DFT results

When B$_3$N$_2$P (space group I$\bar{4}$m2, no. 119) (-1.5% equibiaxial strain in (110)) is calculated with GAM, the strain energy is 7.449 meV/atom and the mean in-plane stress σ$_∥$ (positive = tensile) is -10.01 GPa.
When Ta4V6GeSi (space group P-3m1) (+1% biaxial strain in the (0001) plane) is calculated with PET-OMAD-S (machine-learned potential), the strain energy is 2.517 meV/atom and the mean in-plane stress σ$_∥$ (positive = tensile) is 2.716 GPa.